DFT results

[HSEsol] orthorhombic ordered Mg0.8Hg0.2Se0.4Te0.6 [Imm2]: unit cell volume = 603.1 Å³, number of atoms in the cell = 20
[hybrid DFT (HSE06)] pseudowollastonite-type strontium metagermanate: cell volume V (Z = 12) = 964.8 Å³
[DFT (PBEsol)] rhombohedral Ga2Al3P2As3 [R3m]: volume of the unit cell (hexagonal axes) = 653.9 Å³, number of formula units Z = 3
[DFT (r2SCAN)] triclinic intermetallic In2Ga2Sn3 [P-1]: volume of the unit cell (7 atoms) = 179.0 Å³
[r2SCAN+rVV10] hexagonal K6Po2Te [P-62m]: volume of the unit cell (9 atoms) = 374.0 Å³
[DFT-LDA] orthorhombic intermetallic NiAg2Zn5 [Amm2]: unit-cell volume (Z = 2) = 214.2 Å³, volume per atom = 13.39 Å³
[DFT (r2SCAN)] monoclinic Li2PbGeS3Se [Cc]: unit cell volume (Z = 4) = 699.2 Å³
[AM05] fcc lanthanum metal: conventional cell volume = 140.4 Å³, number of atoms in the cell = 4, volume per atom = 35.09 Å³
[DFT (PBEsol)] BeO [I4/m]: volume of the unit cell (16 atoms) = 127.8 Å³
[DFT (PBEsol)] orthorhombic intermetallic Rh3Pt4 [Immm]: unit cell volume (Z = 2) = 201.0 Å³
[DFT (PBE)] monoclinic lithium cobalt hydride (Li3CoH6) [P2_1/c]: volume of the unit cell (20 atoms) = 143.2 Å³
[DFT (r2SCAN)] orthorhombic intermetallic Mo2IrRh [Pmm2]: volume of the unit cell (4 atoms) = 58.43 Å³
[DFT (r2SCAN)] hexagonal Ca10Si3O12(SO4)3F2 [P-6]: unit cell volume = 530.0 Å³, number of formula units Z = 1
[vdW-DF2] tetragonal zirconium zinc silicide (ZrZn2Si) [P4/mmm]: cell volume (4 atoms) = 70.68 Å³
[DFT (r2SCAN)] nine-layer rhombohedral barium ruthenium trioxide: unit-cell volume (hexagonal axes, 45 atoms) = 618.6 Å³
[CAM-B3LYP] rhombohedral yttrium orthoscandate (YScO3) [R3c]: volume of the unit cell (hexagonal axes) = 388.4 Å³, number of atoms in the cell = 30
[DFT (PBEsol)] trigonal magnesium zinc oxide (MgZn3O4) [P3m1]: conventional cell volume = 189.8 Å³, number of formula units Z = 2
[r2SCAN+rVV10] AgInSi2As4 [I-4]: unit cell volume = 372.6 Å³, number of atoms in the cell = 16
[r2SCAN+rVV10] monoclinic Zr2Te3F2 [P2_1/c]: unit cell volume (56 atoms) = 1419 Å³, volume per atom = 25.34 Å³
[DFT (PBE)] Zr2Au [I4/mmm]: unit cell volume = 127.9 Å³, number of formula units Z = 2
[r2SCAN+D4] 1T-vanadium(IV) selenide: unit cell volume = 62.25 Å³, number of atoms in the cell = 3, volume per atom = 20.75 Å³
[DFT (r2SCAN)] tetragonal La4O4TeF2 [I4/mmm]: volume of the conventional unit cell = 417.6 Å³, number of atoms in the cell = 22, volume per atom = 18.98 Å³
[r2SCAN+rVV10] NbPTe3Se [P-1]: cell volume V = 1292 Å³, number of formula units Z = 8
[DFT-LDA] tetragonal intermetallic Hf3RuCd2 [P4/mmm]: conventional cell volume = 111.6 Å³, number of atoms in the cell = 6
[hybrid DFT (HSE06)] Y2Cu6B [Fm-3m]: cell volume V = 551.6 Å³, number of atoms in the cell = 36, volume per atom = 15.32 Å³
[rev-vdW-DF2] monoclinic molybdenum titanium telluride (MoTiTe4) [P2/m]: volume of the conventional unit cell (6 atoms) = 153.1 Å³
[DFT (r2SCAN)] triclinic Li4CaMg2Si2N6 [P-1]: unit cell volume (15 atoms) = 158.7 Å³
[LAK] rhombohedral TaSiC2 [R3m]: unit cell volume (hexagonal axes) = 149.7 Å³, number of atoms in the cell = 12
[DFT (r2SCAN)] tetragonal zirconium orthosilicate (ZrSiO4) [P4/mmm]: unit cell volume (6 atoms) = 56.97 Å³, volume per atom = 9.495 Å³
[DFT (r2SCAN)] hexagonal calcium iridium indium germanide (Ca3IrIn3Ge2) [P-62m]: unit cell volume (Z = 1) = 204.9 Å³, volume per atom = 22.77 Å³
[SCAN+rVV10] tetragonal Li2CuAsS4 [I-42m]: unit cell volume (16 atoms) = 302.1 Å³
[PET-OMat-S (machine-learned potential)] tetragonal intermetallic Mn2Fe3Co2 [I4mm]: cell volume V (Z = 2) = 155.7 Å³